Computed values

formula	symmetry	method	result
CsRbNaYCl6	F-43m	DFT (r2SCAN)	unit cell volume 1218 Å³; number of formula units Z 4
SrB5C	P4mm	DFT (r2SCAN)	unit cell volume (7 atoms) 68.74 Å³
ScGaGe	Cmcm	SOGGA	unit cell volume (12 atoms) 209.9 Å³; volume per atom 17.49 Å³
HfZrSe4	Pmmn	SevenNet-l3i5+D3(BJ) (machine-learned potential)	unit cell volume (12 atoms) 281.8 Å³
IrNi2Cu	I4/mmm	DFT-PBE	unit cell volume (Z = 8) 388.5 Å³
In3Ga9O17	P6_3/mmc	r2SCAN+rVV10	unit cell volume 723.8 Å³; number of atoms in the cell 58; volume per atom 12.48 Å³
Cr3O5	C2/c	DFT (r2SCAN)	unit cell volume (32 atoms) 313.9 Å³
C15 HfW2	-	DFT (LDA)	unit cell volume (24 atoms) 420.2 Å³
MgSnO2	P4mm	PBE+D3(BJ)	unit cell volume (4 atoms) 68.38 Å³; volume per atom 17.09 Å³
Ba2NiPdO5	P2/m	r2SCAN+U	unit cell volume (Z = 2) 272.2 Å³
PtSnTa2Se8	P3m1	rev-vdW-DF2	unit cell volume (12 atoms) 277.3 Å³
In2Ta3S6	Amm2	DFT (r2SCAN)	unit cell volume 468.4 Å³; number of formula units Z 2; volume per atom 21.29 Å³
rock-salt titanium carbide	-	DFT-PBEsol	unit cell volume 79.13 Å³; number of formula units Z 4
rucklidgeite (PbBi2Te4)	R-3m	rev-vdW-DF2	unit cell volume (hexagonal axes) 729.9 Å³; number of atoms in the cell 21
BaY2MnO5	Immm	DFT-PBEsol	unit cell volume (Z = 2) 246.0 Å³
FeCoB2	Pmn2_1	MACE-MPA-0 (machine-learned potential)	unit cell volume 61.77 Å³; number of atoms in the cell 8
In8Bi3P5	I-4m2	PET-OMat-S (machine-learned potential)	unit cell volume (Z = 2) 999.4 Å³
Mg2Zn3O5	R3m	DFT (LDA)	unit cell volume (hexagonal axes) 345.1 Å³; number of formula units Z 3; volume per atom 11.50 Å³
MoNbCN	P4/mmm	DFT (r2SCAN)	unit cell volume (Z = 1) 42.39 Å³
RbSrLaWO6	F-43m	PET-OMat-S (machine-learned potential)	unit cell volume 648.6 Å³; number of atoms in the cell 40
BaMg3Al2Nb2O12	I4mm	DFT-PBEsol	unit cell volume 500.4 Å³; number of atoms in the cell 40
InGaP2	P3m1	MS2	unit cell volume 92.54 Å³; number of atoms in the cell 4; volume per atom 23.14 Å³
GaSBr	Pmn2_1	MACE-MPA-0+D3(BJ) (machine-learned potential)	unit cell volume (Z = 2) 159.2 Å³
rhombohedral molybdenum disulfide	-	r2SCAN+rVV10	unit cell volume (hexagonal axes, 9 atoms) 162.3 Å³
CuInGa4Se8	P-42m	r2SCAN+rVV10	unit cell volume 338.0 Å³; number of atoms in the cell 14
Ti2PtNiSi2	P2_1/m	DFT-PBEsol	unit cell volume (Z = 2) 164.2 Å³
Co4CdInGe4	C2/m	hybrid DFT (HSE06)	unit cell volume (Z = 2) 296.5 Å³
YRuB	P-62m	DFT-PBEsol	unit cell volume (9 atoms) 130.6 Å³; volume per atom 14.51 Å³
ScMn6Ge6	P6/mmm	DFT (r2SCAN)	unit cell volume 184.0 Å³; number of atoms in the cell 13
CdPbF6	R-3	OFR2	unit cell volume (hexagonal axes, Z = 3) 363.5 Å³
TiIBr2	Cmcm	r2SCAN+U+rVV10	unit cell volume (16 atoms) 494.9 Å³; volume per atom 30.93 Å³
RbNaMg2Sb2	P4mm	PBEsol+D3(BJ)	unit cell volume 174.7 Å³; number of atoms in the cell 6